PBEsol run on ordered Hf0.5Ti0.5O2 [P-4m2, tetragonal] finished: cell volume V = 61.87 Å³, number of atoms in the cell = 6
r²SCAN run on SnPt2Rh [P4/mmm, tetragonal] finished: volume of the unit cell (4 atoms) = 63.37 Å³
PBEsol run on alpha-PbO2-type germanium dioxide finished: volume of the unit cell (12 atoms) = 110.8 Å³
r²SCAN run on CoRhYP2 [I-4m2, tetragonal] (remark: not the ground state) finished: unit cell volume = 148.2 Å³, number of formula units Z = 2
TM run on Zr3C2 [P-3m1, trigonal] finished: unit cell volume = 77.45 Å³, number of atoms in the cell = 5, volume per atom = 15.49 Å³
PET-OMAD-S (machine-learned potential) run on rock-salt lithium bromide finished: unit cell volume (8 atoms) = 158.4 Å³
PET-OMat-S (machine-learned potential) run on Ni3Sb [P63/mmc] finished: volume of the conventional unit cell (Z = 2) = 103.1 Å³
rev-vdW-DF2 run on NiClI [R3m] finished: conventional cell volume (hexagonal axes) = 215.7 Å³, number of atoms in the cell = 9
r²SCAN run on CuPtPdNi [P4mm, tetragonal] finished: conventional cell volume = 52.84 Å³, number of atoms in the cell = 4
r²SCAN run on PtGeO4 [Fdd2, orthorhombic] finished: unit cell volume (Z = 8) = 484.8 Å³
PBEsol run on GaInS2Te [Imm2, orthorhombic] finished: unit-cell volume (Z = 4) = 560.3 Å³
r²SCAN run on InPd2Mg2 [P4/mbm, tetragonal] finished: unit-cell volume (10 atoms) = 179.1 Å³